HfSe2 (R-3m) by r2SCAN with spin–orbit coupling -> valence-band spin-orbit splitting ΔSO 0.53 eV, valence-band spin splitting 0.00 meV, VB spin-splitting coefficient α 0.00 eV Å, SOC-induced conduction-band spin splitting 0.00 meV, k-linear conduction-band spin-splitting coefficient 0.00 eV Å
MgHfN2 (I41/amd) by r2SCAN with spin–orbit coupling -> valence-band spin-orbit splitting ΔSO 0.16 eV, valence-band spin splitting 0.00 meV, VB spin-splitting coefficient α 0.00 eV Å, SOC-induced conduction-band spin splitting 0.00 meV, k-linear conduction-band spin-splitting coefficient 0.00 eV Å
silicon(IV) oxide (I-43m) by r2SCAN with spin–orbit coupling -> valence-band spin-orbit splitting ΔSO 0.016 eV, valence-band spin splitting 0.00 meV, SOC-induced conduction-band spin splitting 0.00 meV
cubic perovskite barium zirconium oxide by r2SCAN with spin–orbit coupling -> valence-band spin-orbit splitting ΔSO 0.017 eV, valence-band spin splitting 0.00 meV, VB spin-splitting coefficient α 0.00 eV Å, spin-orbit split-off energy of the conduction band 0.083 eV, SOC-induced conduction-band spin splitting 0.00 meV
FrLiCdSe2 (I-4m2) by r2SCAN with spin–orbit coupling -> valence-band spin-orbit splitting ΔSO 0.46 eV, valence-band spin splitting 0.00 meV, SOC-induced conduction-band spin splitting 0.00 meV
YCuMgSe3 (Cmcm) by r2SCAN with spin–orbit coupling -> valence-band spin-orbit splitting ΔSO 0.19 eV, valence-band spin splitting 0.00 meV, VB spin-splitting coefficient α 0.00 eV Å, SOC-induced conduction-band spin splitting 0.00 meV, k-linear conduction-band spin-splitting coefficient 0.00 eV Å
ordered Mg2Sn0.75Ge0.25 (Pm-3m) by r2SCAN with spin–orbit coupling -> valence-band spin-orbit splitting ΔSO 0.42 eV, valence-band spin splitting 0.00 meV, VB spin-splitting coefficient α 0.00 eV Å, SOC-induced conduction-band spin splitting 0.00 meV, k-linear conduction-band spin-splitting coefficient 0.00 eV Å
BaYAgTe2Se (C2/m) by r2SCAN with spin–orbit coupling -> valence-band spin-orbit splitting ΔSO 0.66 eV, valence-band spin splitting 0.00 meV, VB spin-splitting coefficient α 0.00 eV Å, SOC-induced conduction-band spin splitting 0.00 meV, k-linear conduction-band spin-splitting coefficient 0.00 eV Å